Formula & Space group & Case & Method & Remark & Result \\
\hline
C2 Ge1 Si1 & P-4m2 & - & HSE06@PBE & - & calculated minimum direct energy gap 2.648 eV \\
Al1 B3 N4 & P-43m & - & LDA & - & calculated electronic band gap 3.57 eV \\
Na3MoF6 & P21/c & - & r2SCAN+U & - & calculated minimum direct band gap 4.41 eV \\
2H-CuAlO$_2$ & - & - & PBE0 & - & calculated electronic band gap 4.28 eV \\
F4 K1 Li3 & Pm-3m & - & optB88-vdW & - & atomic volume 12.5 Å3/atom \\
Li2NbOCl4 & C2/m & - & r2SCAN+rVV10 & - & mass per unit volume 2.91 g/cm³; energy relative to the most stable decomposition products 43 meV atom⁻¹; atomization energy per atom 4.35 eV/atom \\
Bi2 Fe1 O6 Y1 & R3 & with the lattice vectors of LaBi$_2$FeO$_6$ & PBE0 & - & highest spin magnetic moment among all atomic sites 4.203 μB \\
B2 CoAl & Pm-3m & - & PBEsol & - & average DOS within approximately ±0.4 eV of the Fermi level 0.424 states/eV per atom; Drude plasma energy ħω_p averaged over directions 4.040 eV; direction-averaged ρλ 16.93 10⁻¹⁶ Ω m² \\
Cu1 F14 Na2 V2 & P2$_1$/c & - & r2SCAN+U+rVV10 & the magnetic order is undecided & largest local moment 0.75 μB; magnetization 0.04 T; E(lowest non-FM order) − E(FM) 0.0 meV per magnetic atom \\
Ge2 Li2 O5 & Ccc2 & - & DD-r2SCANH with spin-orbit coupling & - & calculated electronic band gap 7.52 eV \\
Cs2AgVS4 & Fddd & - & PBE & - & formation energy from the elements -1.01 eV/atom \\
Co1 H1 O2 & R-3m & - & r2SCAN+U & - & magnetic moment 0.00 Bohr magnetons per atom \\
As1 Sb2 Se1 Th2 & P4mm & - & PBEsol & - & formation energy from the elements -1.19 eV/atom \\
CsSrF3 & R-3 & - & r2SCAN & - & atomic volume 23.8 Å3/atom \\
Cu1 Ta1 & Pm-3m & CsCl-type input structure & r2SCAN & - & formation energy from the elements 0.20 eV/atom \\
rhombohedral LaOF & R-3m & - & DD-r2SCANH with spin-orbit coupling & - & DD-r²SCANH direct–fundamental gap difference E$_g$,dir − E$_g$ 0.00 eV \\
Br3 Cl1 Ga2 & Cm & - & r2SCAN+rVV10 & - & mass per unit volume 3.81 g/cm³; atomization energy per atom 2.91 eV/atom \\
Co1 Ge1 H1 La1 & P4/nmm & - & r2SCAN & - & largest local moment 1.12 μB; magnetization 0.00 T; magnitude of the spin polarisation P at the Fermi energy 0.0 %; E(lowest non-FM order) − E(FM) -53 meV per magnetic atom \\
Cu1 Hf2 Ti2 & I4/mmm & - & r2SCAN+rVV10 & - & largest local moment 0.59 μB; magnetization 0.00 T; magnitude of the spin polarisation P at the Fermi energy 0.0 %; E(lowest non-FM order) − E(FM) -3.9 meV per magnetic atom \\
BaMnO2 & Cmcm & - & r2SCAN & - & mass per unit volume 5.53 g/cm³; energy relative to the most stable decomposition products 94 meV atom⁻¹; atomization energy per atom 5.07 eV/atom; DOS at the Fermi level 0.17 per eV per atom \\
rhombohedral CrCl$_3$ & R-3 & 2D slab, 2 layers thick & r2SCAN+rVV10 & - & cleavage energy 0.22 J/m² \\
Ga3 Ir1 S2 Se1 & Cm & - & HSE06 & - & calculated electronic band gap 2.38 eV \\
gamma TiAl & - & -0.8% uniaxial strain parallel to [110] & PBEsol & - & atomic volume 15.7 Å3/atom \\
2H-LiNbS$_2$ & - & -0.5% uniaxial strain parallel to [0001] & PBEsol & without LO-TO splitting & highest phonon wavenumber at q = 0 (without LO–TO splitting) 473 1/cm \\